Calculated properties

HSE06 hybrid DFT predicts that MgCo2O3 [Cmc2_1] has a cell volume V (24 atoms) of 285.6 Å³.
PET-OMat-S (machine-learned potential) predicts that WMoRuNi [P-1] has a unit cell volume of 56.17 Å³ and a number of atoms in the cell of 4.
r2SCAN meta-GGA predicts that Rb3Ta3V2O14 [P31m] has a cell volume (Z = 1) of 311.1 Å³ and a volume per atom of 14.14 Å³.
r2SCAN+rVV10 predicts that Sr2CdBeTe4 [I-42m] has a cell volume V (Z = 2) of 465.0 Å³.
DFT (PBEsol) predicts that NaInSnTe4 [I-4] has a volume of the unit cell of 529.6 Å³ and a number of atoms in the cell of 14.
optB86b-vdW gives InGaTe2 [P-6m2] a volume of the conventional unit cell (8 atoms) of 266.3 Å³.
PET-OMat-S (machine-learned potential) gives Co4GeSi [P-6m2] a unit cell volume (6 atoms) of 66.86 Å³.
DFT (PBEsol) predicts that BaAg2MoS4 [I222] (remark: not the ground state) has a volume of the conventional unit cell (16 atoms) of 367.8 Å³.
rev-vdW-DF2 gives CsSrIrH6 [F-43m] a volume of the conventional unit cell (36 atoms) of 548.0 Å³.
DFT-LDA gives Cu2Ga2SSe3 [P3m1] a unit-cell volume of 157.0 Å³, a number of atoms in the cell of 8 and a volume per atom of 19.62 Å³.
r2SCAN meta-GGA gives Fe4CoBi2 [I4/mcm] a conventional cell volume (Z = 4) of 483.8 Å³.
DFT (PBEsol) gives Ni6TaGeSi [P-6] a unit cell volume of 105.4 Å³ and a number of atoms in the cell of 9.